DFT results

Compound  Symmetry  Theory  Result
InPt<sub>5</sub>Mg<sub>4</sub>  P4/mmm, tetragonal  r²SCAN  average Bader volume of Mg 5.1 Å3; average Bader volume of Pt 24.8 Å3; average Bader volume of In 14.3 Å3
BaH<sub>2</sub>  Pnma, orthorhombic  r²SCAN  average Bader volume of Ba 27.7 Å3; average Bader volume of H 13.9 Å3
rubidium potassium chloride Rb2KCl3  Immm, no. 71  r²SCAN+rVV10  average Bader volume of Rb 28.5 Å3; average Bader volume of K 22.1 Å3; average Bader volume of Cl 39.8 Å3
thallium cerium iron selenide Tl3Ce3FeSe8  R-3m, no. 166  r²SCAN+rVV10  average Bader volume of Tl 31.8 Å3; average Bader volume of Ce 20.7 Å3; average Bader volume of Fe 12.1 Å3; average Bader volume of Se 34.7 Å3
WNb<sub>2</sub>Se<sub>2</sub>S<sub>4</sub>  Cm, monoclinic  r²SCAN+rVV10  average Bader volume of Nb 12.7 Å3; average Bader volume of W 14.0 Å3; average Bader volume of Se 24.8 Å3; average Bader volume of S 22.6 Å3
Fe<sub>2</sub>NbV<sub>3</sub>P<sub>6</sub>O<sub>24</sub>  P1, triclinic  r²SCAN+U  average Bader volume of Fe 11.4 Å3; average Bader volume of Nb 8.9 Å3; average Bader volume of V 7.9 Å3; average Bader volume of P 2.8 Å3; average Bader volume of O 15.3 Å3
MgZr3Mn2  P4/mmm  r²SCAN  average Bader volume of Mg 10.1 Å3; average Bader volume of Zr 23.8 Å3; average Bader volume of Mn 20.4 Å3
FeMnLi<sub>4</sub>O<sub>6</sub>  C2, monoclinic  r²SCAN+U  average Bader volume of Li 2.8 Å3; average Bader volume of Mn 6.5 Å3; average Bader volume of Fe 6.7 Å3; average Bader volume of O 12.7 Å3
CuRu<sub>5</sub>Zr<sub>6</sub>  Immm, orthorhombic  r²SCAN  average Bader volume of Zr 13.4 Å3; average Bader volume of Ru 22.1 Å3; average Bader volume of Cu 16.7 Å3
Sr2LaIr9  R-3m  r²SCAN  average Bader volume of Sr 16.1 Å3; average Bader volume of La 19.1 Å3; average Bader volume of Ir 19.1 Å3
CeAl4  I4/mmm  r²SCAN  average Bader volume of Ce 23.1 Å3; average Bader volume of Al 20.0 Å3
Sc4RhAg3  P4/mmm  r²SCAN  average Bader volume of Sc 11.6 Å3; average Bader volume of Rh 25.7 Å3; average Bader volume of Ag 26.8 Å3
Al<sub>5</sub>InSr<sub>5</sub>  P-6m2, hexagonal  r²SCAN  average Bader volume of Sr 22.7 Å3; average Bader volume of In 61.7 Å3; average Bader volume of Al 29.4 Å3
Zn<sub>3</sub>TaHf<sub>4</sub>  P4/mmm, tetragonal  r²SCAN  average Bader volume of Hf 16.7 Å3; average Bader volume of Ta 23.3 Å3; average Bader volume of Zn 19.1 Å3
Co<sub>5</sub>NiTe<sub>12</sub>  C2/m, monoclinic  r²SCAN+rVV10  average Bader volume of Ni 12.2 Å3; average Bader volume of Co 12.0 Å3; average Bader volume of Te 28.6 Å3
Pd<sub>2</sub>ZrY  Amm2, orthorhombic  r²SCAN  average Bader volume of Y 15.0 Å3; average Bader volume of Zr 16.1 Å3; average Bader volume of Pd 25.4 Å3
C<sub>13</sub>H<sub>14</sub>N<sub>2</sub>  P-1, triclinic  r²SCAN+rVV10  average Bader volume of C 10.2 Å3; average Bader volume of H 6.6 Å3; average Bader volume of N 14.2 Å3
FeN<sub>2</sub>F<sub>2</sub>  C2/m, monoclinic  r²SCAN+rVV10  average Bader volume of Fe 11.0 Å3; average Bader volume of N 16.1 Å3; average Bader volume of F 13.7 Å3
Mg4ZnTa3N8  R-3m  r²SCAN  average Bader volume of Mg 4.7 Å3; average Bader volume of Zn 8.7 Å3; average Bader volume of Ta 9.8 Å3; average Bader volume of N 13.7 Å3
Ca3Ni6PdB2  R-3m  r²SCAN  average Bader volume of Ca 12.7 Å3; average Bader volume of Ni 14.6 Å3; average Bader volume of Pd 22.3 Å3; average Bader volume of B 8.0 Å3
BiSnIn<sub>6</sub>  P4/mmm, tetragonal  r²SCAN  average Bader volume of In 26.2 Å3; average Bader volume of Sn 29.1 Å3; average Bader volume of Bi 32.5 Å3
La<sub>6</sub>SbSe<sub>2</sub>S<sub>3</sub>  C2/m, monoclinic  r²SCAN+rVV10  average Bader volume of La 23.3 Å3; average Bader volume of Sb 40.2 Å3; average Bader volume of Se 33.6 Å3; average Bader volume of S 28.6 Å3
InFe<sub>4</sub>Sc  F-43m, cubic  r²SCAN  average Bader volume of Sc 10.9 Å3; average Bader volume of Fe 14.6 Å3; average Bader volume of In 19.6 Å3
C<sub>16</sub>H<sub>10</sub>CdCl<sub>2</sub>N<sub>10</sub>S<sub>2</sub>  P-1, triclinic  r²SCAN+rVV10  average Bader volume of Cd 15.6 Å3; average Bader volume of C 9.6 Å3; average Bader volume of N 15.3 Å3; average Bader volume of H 6.1 Å3; average Bader volume of S 31.7 Å3; average Bader volume of Cl 28.8 Å3